Al₂Pt in P4/mmm, No. 123 | DFT (LDA) | unit cell volume (Z = 1): 51.00 Å³ | volume per atom: 17.00 Å³
MgPd2Ag in P4/mmm | DFT (r2SCAN) | unit-cell volume (4 atoms): 63.28 Å³
In4Ga5P9 in I-4m2 | DFT (r2SCAN) | conventional cell volume (Z = 2): 813.6 Å³
Zn₂Ag₈SrBa in P-6m2, No. 187 | DFT (PBEsol) | unit cell volume: 250.1 Å³ | number of atoms in the cell: 12
Zr₂CaBaO₆ in P4/mmm, No. 123 | DFT (r2SCAN) | unit cell volume: 144.0 Å³ | number of formula units Z: 1
LaB2C2 in P4/mbm | DFT (r2SCAN) | volume of the unit cell: 116.1 Å³ | number of atoms in the cell: 10
Th₂LuSi₆C₂N₉ in P4bm, No. 100 | DFT (r2SCAN) | conventional cell volume: 494.4 Å³ | number of atoms in the cell: 40
MgAl2S4 in P-42m | DFT (LDA) | cell volume V: 146.1 Å³ | number of formula units Z: 1 | volume per atom: 20.87 Å³
Nb6WFe in Amm2 | DFT (PBEsol) | unit cell volume (16 atoms): 260.6 Å³
Pb2SSe in Fmmm | DFT (r2SCAN) | volume of the unit cell: 1796 Å³ | number of formula units Z: 16
Al₃PtCo₂ in P4/mmm, No. 123 | TPSS | volume of the conventional unit cell: 74.53 Å³ | number of atoms in the cell: 6
Sc₅Te₃ in P6₃/mcm, No. 193 | DFT (r2SCAN) | unit-cell volume: 363.8 Å³ | number of formula units Z: 2
RuCaBa₂Sb₃ in P1, No. 1 | DFT (r2SCAN) | cell volume: 1845 Å³ | number of formula units Z: 8
AlYO₃ in Imma, No. 74 | MACE-MPA-0 (machine-learned potential) | volume of the conventional unit cell (20 atoms): 208.4 Å³
Sr3ZnAl3Si2 in P-62m | DFT (PBEsol) | unit-cell volume: 202.0 Å³ | number of atoms in the cell: 9 | volume per atom: 22.45 Å³
Co₂RhSc₃Ge₃ in Amm2, No. 38 | DFT (r2SCAN) | conventional cell volume: 279.0 Å³ | number of formula units Z: 2
Al₃Pt₄Nd₂ in Cmce, No. 64 | DFT (r2SCAN) | cell volume: 666.7 Å³ | number of atoms in the cell: 36 | volume per atom: 18.52 Å³
Sc₅Ge₃ in P6₃/mcm, No. 193 | revPBE+D3 | volume of the conventional unit cell (Z = 2): 306.7 Å³
AgKCl₂ in P-4m2, No. 115 | DFT (r2SCAN) (remark: doubtful) | unit cell volume (4 atoms): 106.5 Å³
MoAlSi in Fdd2 | DFT (r2SCAN) | volume of the unit cell (Z = 8): 340.1 Å³
Be₂CaP₂ in P-3m1, No. 164 | PET-MAD-S 1.6 (machine-learned potential) | cell volume V: 80.34 Å³ | number of formula units Z: 1
Mn4HTe2Br3 in P3m1 | r2SCAN+rVV10 | unit cell volume (10 atoms): 249.0 Å³ | volume per atom: 24.90 Å³
VNbP₂ in Imm2, No. 44 | DFT (PBEsol) | unit cell volume: 115.0 Å³ | number of atoms in the cell: 8
MoWS₃Se in P3m1, No. 156 | PBE+D3(BJ) | cell volume: 215.0 Å³ | number of atoms in the cell: 12